r²SCAN on a learned potential's paths gives O migration by the vacancy mechanism in BaY2O4 in Pnma (charge: -2, path: the easiest that leads in all three directions) a migration energy for three-dimensional diffusion of 1.46 eV.
r²SCAN on a learned potential's paths gives Pd_i diffusion in yttrium palladium silicide (YPd2Si) in Pnma, orthorhombic (path: the easiest that leads in all three directions) a migration energy for three-dimensional diffusion of 1.08 eV.
r²SCAN on a learned potential's paths gives Ca_i diffusion in calcium tantalum oxide (CaTa2O6) in Pnma, orthorhombic (ion charge: 2, path: the easiest that leads in all three directions) a migration energy for three-dimensional diffusion of 4.69 eV.
r²SCAN on a learned potential's paths predicts that Cu vacancy diffusion in famatinite Cu3SbS4 (path: the easiest that leads in all three directions) has a migration energy for three-dimensional diffusion of 0.97 eV.
r²SCAN on a learned potential's paths predicts that Mg_i diffusion in Mg-Ir-Ga compound MgIrGa2 in P2_1/c, monoclinic (path: the easiest that leads in all three directions) has a migration energy for three-dimensional diffusion of 1.25 eV.
r²SCAN on a learned potential's paths predicts that Si migration by the vacancy mechanism in YSi3 in I4/mmm (path: the easiest that leads in all three directions) has a migration energy for three-dimensional diffusion of 1.59 eV.
r²SCAN+rVV10 on a learned potential's paths gives Ba_i diffusion in barium lanthanum selenide (BaLa3Se4) in P6_3/mmc, hexagonal (path: the easiest that leads in all three directions) a migration energy for three-dimensional diffusion of 1.93 eV.